crystal; observed; theory; remark; result
Ba2ZnN2(110) deposited on CuScS2(11-20); -; r2SCAN+rVV10 with HSE06 band edges; -; "valence band offset ΔEv (positive if lower in the substrate) 0.06 eV; conduction band offset ΔEc (positive if lower in the substrate) -0.60 eV"
Fd-3m ZnAl2O4(110) on Fd-3m CoAl2O4(110); -; r2SCAN+rVV10 with HSE06 band edges; -; "valence band offset ΔEv (positive if lower in the substrate) -1.29 eV; conduction band offset ΔEc (positive if lower in the substrate) -0.342 eV"
P212121 BaGeO3(001) on R-3m GeSb2Te4(0001); -; r2SCAN+rVV10 with HSE06 band edges; -; "valence band offset ΔEv (positive if lower in the substrate) -2.26 eV; conduction band offset ΔEc (positive if lower in the substrate) 3.01 eV"
SmSI(0001) deposited on MgSe(100); -; r2SCAN+rVV10 with HSE06 band edges; 4f levels left out; "valence band offset ΔEv (positive if lower in the substrate) -1.46 eV; conduction band offset ΔEc (positive if lower in the substrate) -0.82 eV"
Hg2GeSe4(001) deposited on SiGe(110); -; r2SCAN+rVV10 with HSE06 band edges; -; "valence band offset ΔEv (positive if lower in the substrate) -1.16 eV; conduction band offset ΔEc (positive if lower in the substrate) -1.05 eV"
CuGaTe2(110) deposited on CdSnP2(110); -; HSE06 hybrid DFT; not checked against measurements; "valence band offset ΔEv (positive if lower in the substrate) 0.60 eV; conduction band offset ΔEc (positive if lower in the substrate) 0.60 eV"
GaP(100) deposited on AlP(100), coincidence cell 2; the interface of AlP with GaP (zincblende): valence band offset = 0.55 eV (GaP's edge is the higher); r2SCAN+rVV10; -; valence band offset ΔEv (positive if lower in the substrate) 0.60 eV
cubic HfO2(110) deposited on ZnTe(110); -; r2SCAN+rVV10 with HSE06 band edges; -; "valence band offset ΔEv (positive if lower in the substrate) -2.59 eV; conduction band offset ΔEc (positive if lower in the substrate) 0.81 eV"